Simulation summary

[HSE06] Rb₂Li₂NpSe₄ (C2/m): calculated direct gap Eg^dir = 2.33 eV
[r²SCAN] EuPd₂Ge (Pnma): ρλ product along the least favorable axis = 27.1 ×10⁻¹⁶ Ω m²
[r²SCAN] PdTi₂S₄ (Fd3̄m): Fermi-level DOS projected onto Pd 4d orbitals (per eV per Pd atom) = 0.27, Fermi-level DOS projected onto Ti 3d orbitals (per eV per Ti atom) = 0.44, Fermi-level DOS projected onto S 3p orbitals (per eV per S atom) = 0.077
[PBEsol+DMFT] VSe (vanadium(II) selenide) (Cmcm), sodium at the vanadium position, 1 of 16 replaced: maximum PM-phase persistent d-shell moment = 2.917 μB, largest instantaneous d-electron local moment = 3.068 μB
[r²SCAN] LiNi₄Al₃ (P4/mmm): volume per atom = 12 A^3/atom
[r²SCAN with spin–orbit coupling] RbZnBe3F9 (P-6c2), electrons: Seebeck coefficient α for a doping density of 1e+18/cm³ at 300 K = -433 μV/K, Seebeck coefficient α for a doping density of 1e+19/cm³ at 300 K = -239 μV/K, Seebeck coefficient α for a doping density of 1e+20/cm³ at 300 K = -80 μV/K
[r²SCAN] LuCuO₂ (R3̄m) (remark: without LO-TO splitting): highest optical phonon frequency at Γ = 691 cm-1
[r²SCAN] Rb₂Pt(IO₃)₆ (R3̄): modulus of the iodine nuclear quadrupole coupling e²Qq/h = 910 MHz, highest I NQR frequency = 268 MHz
[r²SCAN] Ca2Cu2PAs (P-6m2), -1.6% uniaxial strain along [1-100]: frequency of the lowest Γ-point optical mode (negative values denote imaginary frequencies) = 90.01 cm-1
[HSE06] Ba₂SrBN₃ (P4/mmm): calculated direct gap Eg^dir = 1.87 eV, calculated fundamental gap including spin–orbit effects = 1.80 eV
[r²SCAN] Sc₄BiP₃ (P6₃/mmc): plasma energy ħω_p = 2.93 eV, square root of the mean-square Fermi velocity = 4.98 ×10⁵ m/s, product of electrical resistivity ρ and carrier mean free path λ = 30.3 ×10⁻¹⁶ Ω m², lowest Drude plasma frequency = 1.00 eV, largest principal plasma frequency = 3.52 eV, ρ × λ (best axis) = 21.2 ×10⁻¹⁶ Ω m²
[Boltzmann equation in r²SCAN+rVV10] Bi₂ScSe₄Cl (C2/m): r2SCAN BTE coherent share of κ_lat at 300 K = 13.67 %, ratio of maximum to minimum directional lattice thermal conductivity at 300 K from the Boltzmann transport equation with the r2SCAN functional = 2.96, lattice thermal conductivity along the least conductive direction at 300 K (BTE, r2SCAN) = 0.55 W m-1 K-1, average phonon linewidth-to-frequency ratio at 300 K from the Boltzmann transport equation with r2SCAN = 3.83 %, direction-averaged lattice contribution to the thermal conductivity at 300 K from Boltzmann transport theory at the r2SCAN level = 1.02 W m-1 K-1
[r²SCAN] YMg₂Ir (Cmcm): Vzz at the Y nucleus = 9.25 ×10²¹ V/m², Y-site field-gradient asymmetry parameter = 0.72, Vzz at the Mg nucleus = 1.62 ×10²¹ V/m², Mg-site field-gradient asymmetry parameter = 0.88, modulus of the magnesium nuclear quadrupole coupling e²Qq/h = 7.80 MHz, highest Mg NQR frequency = 2.10 MHz
[HSE06+D3] ZrAs₂O₆F₂ (P3̄m1): frequency of the lowest Γ-point optical mode (negative values denote imaginary frequencies) = -28.63 cm-1
[r²SCAN+U shifted to the HSE06 gap] BeVSi₂O₆ (C2/c): threshold energy for direct absorption of 1 per micrometer = 5.46 eV, calculated absorption onset relative to the band gap = 1.48 eV, threshold energy for direct absorption of 10 per micrometer = 5.89 eV, linear absorption coefficient (direct transitions, 589 nm) = 0.00 per μm, ideal PCE at 0.5 μm absorber thickness (direct transitions only) = 0.0 %
[r²SCAN shifted to the HSE06 gap] AgTeO3 (P21/c): long-wavelength refractive index = 2.08, high-frequency dielectric constant = 4.35, RI at 589 nm = 2.17, long-wavelength birefringence = 0.094, birefringence (λ = 589 nm) = 0.118, Abbe coefficient = 17
[LDA] CdCl₂ (cadmium dichloride) (R3̄m), 2D form, 1L nanosheet: cleavage energy = 0.2 J/m2
[r²SCAN+rVV10] KBiP₂Se₆ (P2₁): electron effective mass along the b axis = 1.9 m₀, electron effective mass along a direction 3° from [101̄] = 2.1 m₀, electron effective mass along a direction 19° from [101] = 3.1 m₀
[r²SCAN] CuCrSnSe₄ (Imma), (010) surface: γ_surf = 0.5 J/m2
[r²SCAN+rVV10] MgCd₄Te₅ (I4̄m2): modulus of rigidity (G) = 13 GPa, Young's modulus of elasticity = 36 GPa
[r²SCAN+rVV10] RbLiZnBr₄ (P2₁/m): average Bader charge of Rb = 0.86 e, average Bader charge of Li = 0.90 e, average Bader charge of Zn = 1.01 e, average Bader charge of Br = -0.69 e
[r²SCAN] CaZnZr₂N₄ (Cmcm): mean Ca Bader volume = 12.4 Å^3, mean Zn Bader volume = 9.6 Å^3, mean Zr Bader volume = 10.8 Å^3, mean N Bader volume = 14.6 Å^3
[r²SCAN] YAu2Ga2 (I4/mmm): reflectance dip wavelength = 620 nm, reflectivity at the dip = 50 %
[r²SCAN+U shifted to the HSE06 gap] Na7U5Si4O24 (P-1): calculated absorption onset relative to the band gap = 1.67 eV, threshold energy for direct absorption of 10 per micrometer = 5.04 eV, linear absorption coefficient (direct transitions, 589 nm) = 0.00 per μm, ideal PCE at 0.5 μm absorber thickness (direct transitions only) = 2.9 %
[r²SCAN+rVV10 with HSE06 band edges] CdZnSe₂ (Pmn2₁), zinc monovacancy, under the most favorable growth conditions for the defect (remark: further charges may be stable): formation energy at the VBM for charge state +2 = 1.75 eV, formation energy at the VBM for charge state 0 = 2.11 eV, formation energy at the VBM for charge state -1 = 2.25 eV, formation energy at the VBM for charge state -2 = 3.05 eV
[HSE06] NaSi₂N₃ (Cmc2₁): calculated direct gap Eg^dir = 5.89 eV
[r²SCAN] Li₄Sr₃Si₂N₆ (C2/m), (001) surface, outermost layer half a layer of Sr, subsurface 2 Li: perpendicular relaxation of the outermost strontium atoms away from the slab's central plane = -0.24 Å
[r²SCAN+rVV10] BiMo2O7F (P-1): net magnetization = 0.0 μB/atom
[r²SCAN] Mo₂Rh (I4/mmm): shortest Mo–Mo distance = 2.70 Å, shortest Rh–Rh distance = 2.70 Å
[r²SCAN] NaNbS₂ (P6₃/mmc), temperature: 300 K: v_median of heat carriers along the axis of largest κ = 2.8 km/s, median relaxation time of heat-carrying phonons along the highest-κ direction = 11 ps
[HLE17] Pb2(VO)3(SeO3)5 (Pnma), on the r2SCAN+U structure: calculated band-gap energy = 2.1 eV [experiment: Pb2(VO)3(SeO3)5 (orthorhombic): band gap 3.14 eV]
[r²SCAN] SrLa₅N₆ (C2/m): Fermi-level DOS projected onto Sr 4d orbitals (per eV per Sr atom) = 0.19, Fermi-level DOS projected onto La 5d orbitals (per eV per La atom) = 0.14, Fermi-level DOS projected onto La 4f orbitals (per eV per La atom) = 0.089, Fermi-level DOS projected onto N 2p orbitals (per eV per N atom) = 1.19